First-principles data

With SG4, we obtain for Ag₃Au₂Y₃ (space group #189) an E_form of -0.5 eV/atom.

With r2SCAN+U, we obtain for HgNi5O6 (space group R-3m) an E_form of -1.1 eV/atom.

With r2SCAN meta-GGA, we obtain for AlZrSe (space group #129) an E_form of -1.0 eV/atom.

Calculations on Na₄P₂Se₆ (space group #12) with r2SCAN+rVV10 yield an E_form of -0.8 eV/atom.

With r2SCAN meta-GGA, we obtain for In₃ScY₆ (space group #11) an E_form of -0.4 eV/atom.

With BEEF-vdW, we obtain for ordered MgSe₀.₅Te₀.₅ (space group #122) an E_form of -1.1 eV/atom.

Calculations on YLuVAsO8 (space group I-4m2) with mBEEF yield an E_form of -3.0 eV/atom.

Calculations on Al₂CdCl₈ (space group #7) with r2SCAN+rVV10 yield an E_form of -1.7 eV/atom.

Calculations on Ni₂LaSr (space group #38) with r2SCAN meta-GGA yield an E_form of -0.1 eV/atom.

With r2SCAN meta-GGA, we obtain for MgLu₂O₄ (space group #63) an E_form of -3.4 eV/atom.

Calculations on AlB2-type titanium diboride with r2SCAN meta-GGA yield an E_form of -1.1 eV/atom. Experimentally, TiB2 (P6/mmm) has a formation enthalpy of -293.3 kJ/mol.

With RPA@r2SCAN, we obtain for MgBa₂SeO₆ (space group #225) an E_form of -2.3 eV/atom.

Calculations on CuLaAl₂ (space group #216) with MACE-MPA-0 (machine-learned potential) yield an E_form of -0.2 eV/atom.

With PET-OMAD-S (machine-learned potential), we obtain for GaV (space group #65) an E_form of -0.2 eV/atom.

Calculations on InIr₂Mg (space group #225) with TM yield an E_form of -0.3 eV/atom.

With r2SCAN+rVV10, we obtain for PaOAt₂ (space group #160) an E_form of -2.0 eV/atom.